Simulation summary

According to r²SCAN+rVV10, NH4La(C2O4)(SO4)·H2O (P2_1/c, no. 14) has a bulk modulus B_0 of 45 GPa.
According to DFT (r2SCAN), Ca2Pd2Ga (C2/c, no. 15) has a bulk modulus B_0 of 68 GPa.
According to SevenNet-0 (machine-learned potential), NbRuCo2 (I4/mmm, no. 139) (remark: doubtful: it relaxed to a cell whose proportions differ from the given one's by over 8%) has a bulk modulus B_0 of 221 GPa.
At the DFT (r2SCAN) level, Y2MnPd3Si4 (P-4m2, no. 115) shows a bulk modulus B_0 of 127 GPa.
At the DFT (r2SCAN) level, ZrCu2Cd (Fm-3m, no. 225) shows a bulk modulus B_0 of 127 GPa.
At the DFT (r2SCAN) level, Zr5C (R-3m, no. 166) shows a bulk modulus B_0 of 102 GPa.
At the r²SCAN+rVV10 level, SrPt4As6 (C2/c) shows a bulk modulus B_0 of 132 GPa.
According to DFT (r2SCAN), Mn9Au2Al5 (P4mm) has a bulk modulus B_0 of 71 GPa.
According to DFT (r2SCAN), Ti3Nb2C3N2 (P-3m1, no. 164) has a bulk modulus B_0 of 290 GPa.
According to DFT (r2SCAN), La2Zn12Al5 (R-3m, no. 166) has a bulk modulus B_0 of 84 GPa.
According to DFT (r2SCAN), CaNi2SiH (Cmcm) has a bulk modulus B_0 of 118 GPa.
At the DFT (r2SCAN) level, YMgSi3 (Cmcm, no. 63) shows a bulk modulus B_0 of 79 GPa.